Computed values

DEVSIM, from AMSET on HSE06's bands run on PbSn2O6 (P21/c), carriers: electrons, level: amset-hse06, length: 40, thickness: 5, oxide: 1.5, gates: 1, supply: 1, off: -10 finished: on-state current of the n-type transistor = 875 μA/μm
DFT-r2SCAN run on CaAu (#62) finished: real permittivity ε′ at 633 nm = -7.2, ε″(633 nm) = 6.4
r²SCAN+rVV10 run on C14H14MnN10 (P-1) finished: electric field gradient Vzz at Mn = -0.70 ×10²¹ V/m², EFG asymmetry parameter η at the Mn site = 0.61, Mn quadrupolar coupling constant CQ (absolute value) = 5.59 MHz, max. NQR freq. (Mn) = 1.58 MHz
G0W0 with spin-orbit coupling run on Ag6Si2O7 (silver pyrosilicate) (#13) finished: calculated bandgap energy = 1.6 eV
DFT-r2SCAN run on ScZn2Ga (#63) finished: ⟨V_Bader⟩(Sc) = 12.4 Å³, ⟨V_Bader⟩(Zn) = 17.8 Å³, ⟨V_Bader⟩(Ga) = 19.8 Å³
HSE06 + spin-orbit coupling run on Hf3ZrS8 (R-3m), holes finished: thermoelectric power at 300 K and a carrier density of 1e+18 cm⁻³ = 615 uV/K, thermoelectric power at 300 K and a carrier density of 1e+19 cm⁻³ = 416 uV/K, thermoelectric power at 300 K and a carrier density of 1e+20 cm⁻³ = 218 uV/K, thermoelectric power at 300 K and a carrier density of 1e+21 cm⁻³ = 55 uV/K
GW (G0W0@r²SCAN) run on In3PO4 (#173) finished: calculated bandgap energy = 1.9 eV
DFT-r2SCAN run on TbScO3 (terbium scandate) (#62), at 300 K finished: phonon frequency at which cumulative κ_lat reaches 50% of the total = 57 cm⁻¹, phonon frequency at which cumulative κ_lat reaches 90% of the total = 272 cm⁻¹